## manganese vanadium oxide (MnVO<sub>4</sub>) (#74)
r2SCAN+U results
mean on-site force constant Φ<sub>ii</sub> of Mn: 312 N/m
mean on-site force constant Φ<sub>ii</sub> of V: 541 N/m
mean on-site force constant Φ<sub>ii</sub> of O: 241 N/m

## double perovskite Sr<sub>2</sub>HoRuO<sub>6</sub>
DFT (r2SCAN) results
mean on-site force constant Φ<sub>ii</sub> of Sr: 98 N/m
mean on-site force constant Φ<sub>ii</sub> of Ho: 269 N/m
mean on-site force constant Φ<sub>ii</sub> of Ru: 563 N/m
mean on-site force constant Φ<sub>ii</sub> of O: 177 N/m

## SrB2C2 (I4/mcm)
DFT (r2SCAN) results
mean on-site force constant Φ<sub>ii</sub> of Sr: 115 N/m
mean on-site force constant Φ<sub>ii</sub> of B: 392 N/m
mean on-site force constant Φ<sub>ii</sub> of C: 404 N/m

## rubidium calcium manganese fluoride (Rb<sub>2</sub>CaMnF<sub>6</sub>) (#225)
r2SCAN+U results
mean on-site force constant Φ<sub>ii</sub> of Rb: 32 N/m
mean on-site force constant Φ<sub>ii</sub> of Ca: 184 N/m
mean on-site force constant Φ<sub>ii</sub> of Mn: 176 N/m
mean on-site force constant Φ<sub>ii</sub> of F: 73 N/m

## ScHBrCl (#186)
r2SCAN+rVV10 results
mean on-site force constant Φ<sub>ii</sub> of Sc: 167 N/m
mean on-site force constant Φ<sub>ii</sub> of H: 76 N/m
mean on-site force constant Φ<sub>ii</sub> of Br: 96 N/m
mean on-site force constant Φ<sub>ii</sub> of Cl: 87 N/m

## CuWO<sub>3</sub>F<sub>2</sub> (#11)
DFT (r2SCAN) results
mean on-site force constant Φ<sub>ii</sub> of Cu: 224 N/m
mean on-site force constant Φ<sub>ii</sub> of W: 843 N/m
mean on-site force constant Φ<sub>ii</sub> of O: 313 N/m
mean on-site force constant Φ<sub>ii</sub> of F: 121 N/m

## Cs3MnCl5 (I4/mcm)
r2SCAN+U+rVV10 results
mean on-site force constant Φ<sub>ii</sub> of Cs: 29 N/m
mean on-site force constant Φ<sub>ii</sub> of Mn: 139 N/m
mean on-site force constant Φ<sub>ii</sub> of Cl: 49 N/m

## wurtzite beryllium selenide
DFT (r2SCAN) results
mean on-site force constant Φ<sub>ii</sub> of Be: 126 N/m
mean on-site force constant Φ<sub>ii</sub> of Se: 171 N/m

## LiCuO (I4/mmm)
DFT (r2SCAN) results
mean on-site force constant Φ<sub>ii</sub> of Li: 73 N/m
mean on-site force constant Φ<sub>ii</sub> of Cu: 182 N/m
mean on-site force constant Φ<sub>ii</sub> of O: 221 N/m

## Gd(OH)2Cl (P21/m)
DFT (r2SCAN) results
mean on-site force constant Φ<sub>ii</sub> of Gd: 203 N/m
mean on-site force constant Φ<sub>ii</sub> of O: 376 N/m
mean on-site force constant Φ<sub>ii</sub> of H: 279 N/m
mean on-site force constant Φ<sub>ii</sub> of Cl: 58 N/m

## magnesium chromium vanadium sulfide (MgCr<sub>2</sub>V<sub>2</sub>S<sub>8</sub>) (#44)
DFT (r2SCAN) results
mean on-site force constant Φ<sub>ii</sub> of Mg: 129 N/m
mean on-site force constant Φ<sub>ii</sub> of Cr: 159 N/m
mean on-site force constant Φ<sub>ii</sub> of V: 156 N/m
mean on-site force constant Φ<sub>ii</sub> of S: 139 N/m